DFT results

DFT (r2SCAN) run on tetragonal TmMn2Si2C (P4/mmm, no. 123) finished: energy by which the lowest altermagnetic ordering is favored over its best non-AM competitor = -121.4 meV per magnetic atom
DFT (r2SCAN) run on tetragonal SrMn2ScAsO3 (I4mm, no. 107) finished: energy by which the lowest altermagnetic ordering is favored over its best non-AM competitor = -11.9 meV per magnetic atom